According to PBEsol, K2CaZrS4 (space group P2/m) has an aggregate shear-wave velocity V_S of 3.172 km/s and an elastic-constant Debye temperature T_D of 362.8 K.
At the PBEsol level, tetragonal CoGa₂ (space group P4/mmm) shows an aggregate shear-wave velocity V_S of 3.096 km/s and an elastic-constant Debye temperature T_D of 420.8 K.
According to HSE06, tetragonal SrCaLa₄C₂Sn₂ (space group I4/mmm) has an aggregate shear-wave velocity V_S of 2.891 km/s and an elastic-constant Debye temperature T_D of 311.9 K.
At the PET-OMAD-S (machine-learned potential) level, Cs2KRbTe2Se4 (space group Cm) shows an aggregate shear-wave velocity V_S of 1.511 km/s and an elastic-constant Debye temperature T_D of 153.6 K.
At the PBEsol level, orthorhombic Cu₂MgTiS₂Se₂ (space group Fmm2) shows an aggregate shear-wave velocity V_S of 1.959 km/s and an elastic-constant Debye temperature T_D of 240.7 K.
According to r2SCAN, tetragonal Pt₄Cu₂InGa (space group I4/mmm) has an aggregate shear-wave velocity V_S of 2.186 km/s and an elastic-constant Debye temperature T_D of 297.7 K.
According to PBEsol, monoclinic ordered Ga₀.₄Al₀.₆P (space group C2) has an aggregate shear-wave velocity V_S of 3.973 km/s and an elastic-constant Debye temperature T_D of 481.9 K.
According to PBEsol, Ba2SrPbTe4 (space group P2/m) has an aggregate shear-wave velocity V_S of 1.815 km/s and an elastic-constant Debye temperature T_D of 178.5 K.